First-principles data

We ran r2SCAN+rVV10 on Bi8Se3 in R-3m and found that its solar absorptance of an opaque sample is 42 %, its visible light transmittance of a 10 nm film is 11 %, its spectral width of the indefinite-permittivity range is 0.00 eV and its mean imaginary part of the interband dielectric function from 800 to 2500 nm is 29.
When Sr5Pb3 in I4/mcm is calculated with DFT (r2SCAN), the solar absorptance of an opaque sample is 53 %, the visible light transmittance of a 10 nm film is 20 %, the spectral width of the indefinite-permittivity range is 0.00 eV and the mean imaginary part of the interband dielectric function from 800 to 2500 nm is 9.1.